DFT results

InAl2GaO6 (space group Cm)
functional: DFT-LDA
volume of the unit cell: 210.4 Å³
number of formula units Z: 2

CePuI4 (space group Imma)
functional: r2SCAN+U
volume of the unit cell (Z = 4): 1037 Å³
volume per atom: 43.19 Å³

Zr2Mo (space group C2/m)
functional: GGA-PBEsol
volume of the unit cell (6 atoms): 116.5 Å³

Sr3CaMg4O8 (space group Pm)
functional: GGA-PBEsol
volume of the unit cell (16 atoms): 204.7 Å³
volume per atom: 12.79 Å³

monoclinic terbium oxyhydroxide
functional: r2SCAN+rVV10
volume of the unit cell: 88.64 Å³
number of formula units Z: 2

MgGa2GeN4 (space group I-42m)
functional: r²SCAN
volume of the unit cell (16 atoms): 185.0 Å³

bismuth orthoborate (BiBO3) (space group P21/c)
functional: r²SCAN
volume of the unit cell: 262.6 Å³
number of formula units Z: 4
volume per atom: 13.13 Å³

AlGe (space group Cmcm)
functional: r²SCAN
volume of the unit cell (160 atoms): 3146 Å³

Zn2SnSiO6 (space group R3)
functional: rigid-ion Morse (force field)
volume of the unit cell (hexagonal axes): 303.8 Å³
number of formula units Z: 3
volume per atom: 10.13 Å³

FeSn (space group Cmmm)
functional: HSE
volume of the unit cell: 231.9 Å³
number of formula units Z: 6

copper(I) tetrabromoaluminate (CuAlBr4) (space group I-4)
functional: B1WC
volume of the unit cell (12 atoms): 349.7 Å³
volume per atom: 29.14 Å³

Y6Ta5C11 (space group R-3m)
functional: r²SCAN
volume of the unit cell (hexagonal axes, 66 atoms): 885.1 Å³

Na2Sn2Se3 (space group I213)
functional: r2SCAN+rVV10
volume of the unit cell (28 atoms): 738.4 Å³

Cd3SSeTe (space group Imm2)
functional: GGA-PBEsol
remark: doubtful: it relaxed to a cell whose proportions differ from the given one's by over 8%
volume of the unit cell (12 atoms): 346.6 Å³
volume per atom: 28.89 Å³

Cs2CdO2 (space group I4/mmm)
functional: MACE-MPA-0 (machine-learned potential)
volume of the unit cell (10 atoms): 300.8 Å³

GdRu6GaGe5 (space group P6mm)
functional: PBE+U
volume of the unit cell: 208.5 Å³
number of atoms in the cell: 13

SnGe2S3 (space group Immm)
functional: GGA-PBEsol
volume of the unit cell (12 atoms): 246.3 Å³

Cu4SiP (space group R-3m)
functional: HSE
volume of the unit cell (hexagonal axes, Z = 3): 251.2 Å³

ZnAlNO (space group Pmc21)
functional: GGA-PBEsol
volume of the unit cell (Z = 2): 88.32 Å³

SnCdO2 (space group P4mm)
functional: r2SCAN+rVV10
volume of the unit cell: 66.19 Å³
number of formula units Z: 1

α-quartz silica (space group P3121)
functional: SevenNet-0 (machine-learned potential)
volume of the unit cell (Z = 3): 120.3 Å³

Na3MnS4 (space group P-421c)
functional: r²SCAN
volume of the unit cell: 342.4 Å³
number of atoms in the cell: 16

SnCdZn2O4 (space group P3m1)
functional: MACE-MPA-0 (machine-learned potential)
volume of the unit cell: 118.7 Å³
number of atoms in the cell: 8
volume per atom: 14.84 Å³

Cd2Zn3S4Te (space group R3m)
functional: PET-OMAD-S (machine-learned potential)
volume of the unit cell (hexagonal axes): 685.8 Å³
number of formula units Z: 3
volume per atom: 22.86 Å³